1. KB₂SbO₆ [R3̄, rhombohedral]: r²SCAN calculated smallest direct gap 4.839 eV
2. YCuW₂O₈ [P1̄, triclinic]: DSH calculated smallest direct gap 3.512 eV